Simulation summary

Calculations on Al4PAsSb2 [R3m] (+3.6% shear strain between [1-100] and [11-20]) with GGA-PBEsol yield a lowest q = 0 optical phonon frequency ν_opt (minus sign if imaginary) of 40.60 cm-1.

Calculations on Mg1 S1 Se1 Zn1 [Pm] (under biaxial strain of +1.6% in the (001) plane) with GGA-PBEsol yield a lowest q = 0 optical phonon frequency ν_opt (minus sign if imaginary) of 62.00 cm-1, a mean clamped-ion dielectric constant of 5.513 and a n_avg (long-wavelength limit, mean over directions) of 2.348.

Calculations on In1 Ni6 Sb1 [P4/mmm] with GGA-PBEsol yield a lowest q = 0 optical phonon frequency ν_opt (minus sign if imaginary) of 113.6 cm-1.

With PET-MAD-S 1.6 (machine-learned potential), we obtain for CV2 [P-3m1] (+1.2% uniaxial strain along [11-20]) a lowest q = 0 optical phonon frequency ν_opt (minus sign if imaginary) of 219.2 cm-1.

Calculations on Hg2 Mg1 Se2 Te1 [Imm2] with PET-OMat-S (machine-learned potential) yield a lowest q = 0 optical phonon frequency ν_opt (minus sign if imaginary) of 21.85 cm-1.

Calculations on L12 TiIr₃ (P = 5 GPa) with CHGNet 0.3.0 (machine-learned potential) yield a lowest q = 0 optical phonon frequency ν_opt (minus sign if imaginary) of 71.29 cm-1.

With r²SCAN, we obtain for Bi1 Cl6 In1 Li2 [R3̄] a lowest q = 0 optical phonon frequency ν_opt (minus sign if imaginary) of 26.39 cm-1, a mean clamped-ion dielectric constant of 3.373, a n_avg (long-wavelength limit, mean over directions) of 1.837 and a birefringence n_∥ − n_⊥ relative to the optic axis of 0.005.

Calculations on Cd2 Hg2 Se3 Te1 [Pm] with Stillinger-Weber (force field) yield a lowest q = 0 optical phonon frequency ν_opt (minus sign if imaginary) of 51.21 cm-1.